r²SCAN run on V2O5 in I213 finished: volume of the unit cell (Z = 4) = 813.7 Å³
revPBE+D3 run on FeCr2O4 in Fd-3m (remark: D3 may have made this false) finished: conventional cell volume = 579.0 Å³, number of atoms in the cell = 56
MACE-MPA-0 (machine-learned potential) run on AlCaSi in I41md finished: volume of the unit cell = 265.6 Å³, number of formula units Z = 4, volume per atom = 22.14 Å³
PBE run on 10H-SiC in P3m1 finished: unit cell volume = 209.9 Å³, number of atoms in the cell = 20
HSE06 run on Sn2Ag4Se3STe2 in P1 finished: unit cell volume = 352.9 Å³, number of atoms in the cell = 12
PBEsol run on In2SnC in P63/mmc finished: unit cell volume = 156.1 Å³, number of atoms in the cell = 8
MACE-MPA-0 (machine-learned potential) run on LaGa2 in P6/mmm finished: unit cell volume = 72.54 Å³, number of atoms in the cell = 3
r²SCAN run on YbNi2B2C in I4/mmm finished: volume of the unit cell = 126.6 Å³, number of atoms in the cell = 12